First-principles data

- RbLiMg(BH4)4 in Aea2: DFT (r2SCAN) V_zz at the Rb nucleus 1.39 ×10²¹ V/m², Rb quadrupolar asymmetry parameter η_Q 0.40, Rb NQCC (absolute value) 4.47 MHz, highest Rb NQR frequency 2.29 MHz, V_zz at the Li nucleus -0.062 ×10²¹ V/m², Li quadrupolar asymmetry parameter η_Q 0.57
- cerium rhenium nitride Ce3ReN6 in Cmc21: DFT (r2SCAN) calculated energy gap for the semiconducting spin direction 1.72 eV
- BaTiAs2 in Cmcm: SCAN+rVV10 V/N 26 Å3/atom
- K2ZnTe2 in Ibam, at 300 K: r²SCAN+rVV10 size of cubic forces relative to harmonic forces in per cent for classical thermal motion 28, percentage share of four-phonon interactions in the scattering of heat-conducting phonons 9, percentage of κ_lat carried by phonon coherences 8
- molybdenum antimonide in Im-3m: MS2 V/N 22 Å3/atom
- Na3LuSi2O7 in P63/m: DFT (r2SCAN) mean atoms-in-molecules (AIM) charge on Na 0.88 e, mean atoms-in-molecules (AIM) charge on Lu 2.26 e, mean atoms-in-molecules (AIM) charge on Si 3.31 e, mean atoms-in-molecules (AIM) charge on O -1.65 e
- calcium copper silicide Ca2CuSi3 in Fmmm: DFT (r2SCAN) mean atoms-in-molecules (AIM) basin volume for Ca 14.0 Å^3, mean atoms-in-molecules (AIM) basin volume for Cu 19.8 Å^3, mean atoms-in-molecules (AIM) basin volume for Si 24.5 Å^3
- WGe2 in Pnma: DFT (r2SCAN) rms displacement u_rms of W along [100] at T = 298 K 0.050 Å, root-mean-square displacement of tungsten atoms along b at 298 K 0.049 Å, root-mean-square displacement of tungsten along the c axis at 298 K 0.046 Å, rms displacement u_rms of Ge along [100] at T = 298 K 0.060 Å, root-mean-square displacement of germanium atoms along b at 298 K 0.060 Å, root-mean-square displacement of germanium along the c axis at 298 K 0.061 Å
- cobalt sulfarsenide in P213: r²SCAN + SOC (remark: The undoped crystal's own electrons and holes change the coefficient by 10 μV/K or more up to 10¹⁸ per cm³ at 900 K, and the second set's often at heavier doping and lower temperature too. Those values hang on the gap, and on giving electrons and holes the same relaxation time. r2SCAN usually makes a gap too narrow. HSE06 gives these bands a gap of 1.72 eV) Seebeck coefficient S of the undoped material at 600 K 568 μV K⁻¹, Seebeck coefficient S of the undoped material at 900 K 271 μV K⁻¹
- intermetallic Y2Ir4InSn3 in P-4m2: DFT (r2SCAN) Y 4d orbital occupancy per atom 1.8, yttrium 4d band centre (filled states only, Fermi level at zero) -2.55 eV, Ir 5d orbital occupancy per atom 8.2, iridium 5d band centre (filled states only, Fermi level at zero) -2.59 eV, In 5s orbital occupancy per atom 1.1, indium 5s band centre (filled states only, Fermi level at zero) -6.39 eV
- tungsten oxytrichloride in P42/mnm: r²SCAN+U+rVV10 relative change in cell parameter a (%) for a relative volume change of 1% 0.49, linear strain along c (%) per 1% increase in volume 0.02
- orthorhombic perovskite barium plutonate, (001) face, terminated by 2 O, with O beneath: DFT (r2SCAN) specific surface energy 1.0 J/m^2
- double perovskite LiPr2IrO6: DFT (r2SCAN) maximum atomic-sphere spin moment excluding 4f moments 0.80 μ_B, energy difference E_non-AM − E_AM between the most stable non-altermagnetic and altermagnetic orders -22 meV per magnetic atom
- YbAl2Ge2 in P-3m1: DFT (r2SCAN) mean imaginary part of the interband dielectric function from 800 to 2500 nm 10
- intermetallic Mg6Ag5In in Immm: DFT (r2SCAN) Mg–Ag nearest-neighbor distance 2.83 Å, Mg–In nearest-neighbor distance 2.95 Å
- (NH4)2VOF4·H2O in P21/c: r²SCAN+U+rVV10 DOS effective mass m_d* of the conduction band 16 m_0, N_C (300 K) 1.7e+21 per cm³, ΔE to next CB (same spin) 0.00 eV, spin splitting between the conduction band edges 0.76 eV, density-of-states mass m_d* for holes 25 m_0, N_V (300 K) 3.1e+21 per cm³
- L12 TiPd3, +2.4% biaxial strain in the (111) plane: mBEEF strain-induced change in total energy 18.64 meV per atom, mean in-plane stress (negative in compression) 8.417 GPa
- RuAl(110) on a HfSe3(001) substrate: r²SCAN+rVV10 shortest film–substrate distance 2.47 Å, interfacial dipole -0.07 eV
- molybdenum nickel germanide Mo2Ni3Ge in P63/mmc: DFT (r2SCAN) calculated VBM–CBM gap 0.0 eV
- Ti4CoRh in P4/mmm: DFT (r2SCAN) calculated VBM–CBM gap 0.0 eV
- lithium tungsten chloride LiWCl6 in P1: r²SCAN+U+rVV10 44 component of the elastic stiffness tensor in Voigt notation 11.0 GPa, 55 component of the elastic stiffness tensor in Voigt notation 11.0 GPa, 66 component of the elastic stiffness tensor in Voigt notation 11.2 GPa, 14 component of the elastic stiffness tensor in Voigt notation 1.3 GPa, 15 component of the elastic stiffness tensor in Voigt notation -1.5 GPa, 16 component of the elastic stiffness tensor in Voigt notation -2.5 GPa
- BiGeTe3 in P-31m, F on Te's site, in the growth that favours it most: r²SCAN+rVV10 with HSE06 band edges energy of formation for net charge +1 with the electron chemical potential at the VBM 0.77 eV, energy of formation for net charge -1 with the electron chemical potential at the VBM 1.31 eV
- Ge0.893Sn0.107S in Pnma, chemically disordered alloy: hybrid DFT (HSE06) calculated VBM–CBM gap 1.7 eV
- Pm-3m TbZn(100) on Fm-3m HfN(100): r²SCAN+rVV10 work of separation W_sep 2.19 J/m^2, shortest film–substrate distance 2.13 Å, work function difference (film minus the substrate) 1.98 eV